formula & space group & method & result \\
\hline
LiNiO4Ru & Imma, orthorhombic & r2SCAN+U & unit cell volume (28 atoms) 297.6 Å³; volume per atom 10.63 Å³ \\
GeN2Ni & P63/mmc, hexagonal & PBEsol & unit cell volume 81.97 Å³; number of atoms in the cell 8 \\